Calculated properties

orthorhombic NiZnSi (space group Pnma) by r2SCAN -> real part of the relative permittivity at 633 nm -1.8, imaginary part of the dielectric function at 633 nm 23